First-principles data

Compound	Symmetry	Method	Remark	Result
CsCl-type CoSi	Pm-3m, #221	PBEsol	-	total spin moment 0.50 μB per formula unit
VIBr2	P-1	r²SCAN+U+rVV10	-	total spin moment per formula unit 0.00 μB
Rb₂Mn₂Nb₄O₁₃	C2/m, #12	r²SCAN	another spin order may be lower	total magnetic moment 10.00 μB per formula unit
KNiSn3	I4mm	r²SCAN+rVV10	-	total magnetic moment 0.00 μB/formula unit
Sr₃Mn₂O₅	Cmmm, #65	PBEsol	another spin order may be lower	net moment per formula unit 6.68 μB
Mn₅Fe₂Co₇	P4/mmm, #123	HSE06	doubtful: the cell isn't fully relaxed; another spin order may be lower	magnetic moment 36.44 μB/formula unit
RbHgAs	P6₃/mmc, #194	r²SCAN+rVV10	-	total spin moment 0.00 μB/formula unit
Be₄TeO₇	F-43m, #216	r²SCAN	-	total spin moment 0.00 μB/formula unit
W₃MoRe₂C₆	P-6, #174	r²SCAN	-	total spin moment 0.00 μB/formula unit
CuTe2Cl	P21	r²SCAN+rVV10	-	net magnetic moment per formula unit 0.00 μB
Mn₅Ge₃	P6₃/mcm, #193	r²SCAN	-	magnetic moment per formula unit 15.41 μB
TbNiAl2	Cmcm	r²SCAN	4f moments left out	net magnetic moment per formula unit 0.00 μB
ZrAl₃SiC₄	P3m1, #156	r²SCAN	-	total magnetic moment per formula unit 0.00 μB
Bi₈Se₉	R-3m, #166	r²SCAN+D4	-	magnetic moment per formula unit 0.00 μB
ScTiMn₄	F-43m, #216	PBEsol	another spin order may be lower	magnetic moment 1.57 μB/formula unit
BiSbCrO5	P-1	PBE+U	another spin order may be lower	magnetic moment per formula unit 3.00 μB